[r²SCANh] orthorhombic VMgO3 [Imma]: r²SCANh bandgap E_g = 3.10 eV, ΔE_g (smallest vertical gap minus band gap, r²SCANh) = 0.16 eV